DFT-r2SCAN predicts that orthorhombic iron diselenide has a cell volume of 98.70 Å³ and a number of formula units Z of 2.
SevenNet-0 (machine-learned potential) predicts that rhombohedral ScBN<sub>2</sub> in R-3m has a cell volume (hexagonal axes) of 100.4 Å³ and a number of formula units Z of 3.